1. Mg₂Pd₃Sc₂ (R3̄m, No. 166): r²SCAN Mg quadrupolar coupling constant CQ (absolute value) 7.66 MHz, highest nuclear quadrupole resonance frequency of magnesium 2.30 MHz
2. Ba₃O₉ThZr₂ (P3̄m1, No. 164): r²SCAN Zr quadrupolar coupling constant CQ (absolute value) 4.09 MHz, highest nuclear quadrupole resonance frequency of zirconium 1.23 MHz
3. AlAu₄La₂Zn₃ (P4̄m2, No. 115): r²SCAN Al quadrupolar coupling constant CQ (absolute value) 2.21 MHz, highest nuclear quadrupole resonance frequency of aluminum 0.663 MHz
4. SrRu4Sn6 (I-42m): r²SCAN Ru quadrupolar coupling constant CQ (absolute value) 57.8 MHz, highest nuclear quadrupole resonance frequency of ruthenium 17.3 MHz